[r2SCAN+SOC] NbMoPt6Zn4 (space group I4/mmm): volume of the conventional unit cell (Z = 2) = 351.6 Å³